Computed values

strontium zirconium selenide (SrZrSe3) in Pnma, no. 62
functional: r2SCAN+rVV10
isochoric heat capacity (50 K): 49.0 J/(mol K)
isochoric heat capacity (100 K): 91.5 J/(mol K)
isochoric heat capacity (200 K): 114.5 J/(mol K)
isochoric heat capacity (298 K): 120.0 J/(mol K)
isochoric heat capacity (600 K): 123.5 J/(mol K)
isochoric heat capacity (1000 K): 124.5 J/(mol K)

cesium cadmium phosphide (CsCd4P3) in P4/mmm, no. 123
functional: r2SCAN+rVV10
isochoric heat capacity (50 K): 92.0 J/(mol K)
isochoric heat capacity (100 K): 144.0 J/(mol K)
isochoric heat capacity (200 K): 180.0 J/(mol K)
isochoric heat capacity (298 K): 190.4 J/(mol K)
isochoric heat capacity (600 K): 196.8 J/(mol K)
isochoric heat capacity (1000 K): 198.4 J/(mol K)

Cs3BAs2 in C2/c, no. 15
functional: r2SCAN+rVV10
isochoric heat capacity (50 K): 91.2 J/(mol K)
isochoric heat capacity (100 K): 114.6 J/(mol K)
isochoric heat capacity (200 K): 130.8 J/(mol K)
isochoric heat capacity (298 K): 137.4 J/(mol K)
isochoric heat capacity (600 K): 145.2 J/(mol K)
isochoric heat capacity (1000 K): 147.6 J/(mol K)

defect chalcopyrite MnGa2S4
functional: r2SCAN meta-GGA
isochoric heat capacity (50 K): 39.9 J/(mol K)
isochoric heat capacity (100 K): 86.1 J/(mol K)
isochoric heat capacity (200 K): 137.9 J/(mol K)
isochoric heat capacity (298 K): 155.4 J/(mol K)
isochoric heat capacity (600 K): 169.4 J/(mol K)
isochoric heat capacity (1000 K): 172.9 J/(mol K)

SrAl2H2 in P-3m1
functional: r2SCAN meta-GGA
isochoric heat capacity (50 K): 20.0 J/(mol K)
isochoric heat capacity (100 K): 43.5 J/(mol K)
isochoric heat capacity (200 K): 68.5 J/(mol K)
isochoric heat capacity (298 K): 84.0 J/(mol K)
isochoric heat capacity (600 K): 106.5 J/(mol K)
isochoric heat capacity (1000 K): 116.5 J/(mol K)

Y-Rh-Al compound Y10RhAl3 in P63/mmc, no. 194
functional: r2SCAN meta-GGA
isochoric heat capacity (50 K): 139 J/(mol K)
isochoric heat capacity (100 K): 259 J/(mol K)
isochoric heat capacity (200 K): 322 J/(mol K)
isochoric heat capacity (298 K): 336 J/(mol K)
isochoric heat capacity (600 K): 346 J/(mol K)
isochoric heat capacity (1000 K): 349 J/(mol K)

Cr2(PO4)3 in R-3c, no. 167
functional: r2SCAN+U
isochoric heat capacity (50 K): 41 J/(mol K)
isochoric heat capacity (100 K): 107 J/(mol K)
isochoric heat capacity (200 K): 214 J/(mol K)
isochoric heat capacity (298 K): 280 J/(mol K)
isochoric heat capacity (600 K): 369 J/(mol K)
isochoric heat capacity (1000 K): 401 J/(mol K)

Mn3CrS6 in R-3
functional: r2SCAN meta-GGA
isochoric heat capacity (50 K): 47 J/(mol K)
isochoric heat capacity (100 K): 130 J/(mol K)
isochoric heat capacity (200 K): 205 J/(mol K)
isochoric heat capacity (298 K): 228 J/(mol K)
isochoric heat capacity (600 K): 244 J/(mol K)
isochoric heat capacity (1000 K): 247 J/(mol K)

Zr3Pd4Bi2Sb2 in I-42m
functional: r2SCAN meta-GGA
isochoric heat capacity (50 K): 99 J/(mol K)
isochoric heat capacity (100 K): 197 J/(mol K)
isochoric heat capacity (200 K): 251 J/(mol K)
isochoric heat capacity (298 K): 263 J/(mol K)
isochoric heat capacity (600 K): 272 J/(mol K)
isochoric heat capacity (1000 K): 274 J/(mol K)

Mn(CO3)2 in P21/c, no. 14
functional: r2SCAN+U
isochoric heat capacity (50 K): 12.6 J/(mol K)
isochoric heat capacity (100 K): 44.1 J/(mol K)
isochoric heat capacity (200 K): 94.5 J/(mol K)
isochoric heat capacity (298 K): 127.8 J/(mol K)
isochoric heat capacity (600 K): 180.9 J/(mol K)
isochoric heat capacity (1000 K): 205.2 J/(mol K)

BaSr2Y6O12 in P-6
functional: r2SCAN meta-GGA
isochoric heat capacity (50 K): 78 J/(mol K)
isochoric heat capacity (100 K): 204 J/(mol K)
isochoric heat capacity (200 K): 370 J/(mol K)
isochoric heat capacity (298 K): 439 J/(mol K)
isochoric heat capacity (600 K): 500 J/(mol K)
isochoric heat capacity (1000 K): 514 J/(mol K)

ZnSiAs2 in R3m, no. 160
functional: r2SCAN meta-GGA
isochoric heat capacity (50 K): 26.0 J/(mol K)
isochoric heat capacity (100 K): 54.4 J/(mol K)
isochoric heat capacity (200 K): 81.6 J/(mol K)
isochoric heat capacity (298 K): 90.4 J/(mol K)
isochoric heat capacity (600 K): 97.2 J/(mol K)
isochoric heat capacity (1000 K): 98.8 J/(mol K)